Simulation summary

crystal & symmetry & functional & result \\
\hline
monoclinic Hg1 I1 O2 Sb1 & P2$_{1}$/m, #11 & vdW-DF2 & unit-cell volume (10 atoms) 265.4 Å³ \\
AuScO2 & R-3m & PW91 & unit cell volume (hexagonal axes, Z = 3) 168.9 Å³ \\
monoclinic B3 Ca4 Gd1 O10 & Cm, #8 & LAK & unit cell volume (Z = 2) 456.8 Å³ \\
tetragonal Au1 Rb1 Te2 & P4/mbm, #127 & r2SCAN+rVV10 & unit cell volume (8 atoms) 277.9 Å³ \\
monoclinic In2 S1 Se1 & P2$_{1}$/m, #11 & PET-OMAD-S+D3(BJ) (machine-learned potential) & volume of the unit cell 180.8 Å³; number of formula units Z 2 \\
monoclinic O4 Po1 Ti1 & C2/c, #15 & r2SCANh & conventional cell volume 281.8 Å³; number of atoms in the cell 24 \\
cubic Fe1 Rh1 Zr2 & Fm$\bar{3}$m, #225 & r2SCAN & unit-cell volume 274.7 Å³; number of formula units Z 4 \\
orthorhombic ordered Mg$_{0.75}$Zn$_{0.25}$S$_{0.75}$Se$_{0.25}$ & Pmm2, #25 & PET-OMat-S (machine-learned potential) & cell volume V (8 atoms) 185.8 Å³ \\